Computed values

We ran DFT (r2SCAN) on monoclinic SrAg5Bi3 in P21/m and found that its net magnetization is 0.0 μ_B/atom.
When orthorhombic EuIrGe2 in Cmcm is calculated with DFT (r2SCAN) (remark: metallic, and in good metals electrons carry most of the heat), the B/G is 3.20, the P-wave velocity VP is 3.77 km s⁻¹, the transverse acoustic velocity is 1.77 km s⁻¹, the Debye sound velocity vD is 1.99 km s⁻¹, the Debye temp. is 217 K and the minimum phonon thermal conductivity is 0.54 W m-1 K-1.